Calculated properties

* NbP$_2$O$_7$ [Pca2$_1$]: r2SCAN opposite-spin valence band edge below the VBM 3.63 eV, conduction band edge splitting ΔE$_c$ between spin channels 0.48 eV
* protactinium plutonium oxide PaPuO$_4$ [I4$_1$/amd]: r2SCAN+U opposite-spin valence band edge below the VBM 2.82 eV, conduction band edge splitting ΔE$_c$ between spin channels 0.08 eV
* BaEu$_6$H$_2$Si$_3$B$_6$O$_{26}$ [P6mm]: r2SCAN opposite-spin valence band edge below the VBM 0.26 eV, conduction band edge splitting ΔE$_c$ between spin channels 3.88 eV
* Pb$_2$Cu(BO$_3$)$_2$ [P2$_1$/c]: r2SCAN+U opposite-spin valence band edge below the VBM 0.05 eV, conduction band edge splitting ΔE$_c$ between spin channels 1.43 eV
* Mn3V2O8 [I-4]: r2SCAN+U opposite-spin valence band edge below the VBM 0.31 eV, conduction band edge splitting ΔE$_c$ between spin channels 0.11 eV
* barium cobalt vanadium oxide BaCoV$_2$O$_8$ [P-3]: r2SCAN+U opposite-spin valence band edge below the VBM 0.11 eV, conduction band edge splitting ΔE$_c$ between spin channels 0.34 eV
* Fr2RbVF6 [R-3m]: r2SCAN+U opposite-spin valence band edge below the VBM 3.54 eV, conduction band edge splitting ΔE$_c$ between spin channels 1.22 eV
* C6H6CeNO8S [P-1]: r2SCAN+rVV10 opposite-spin valence band edge below the VBM 2.64 eV, conduction band edge splitting ΔE$_c$ between spin channels 0.01 eV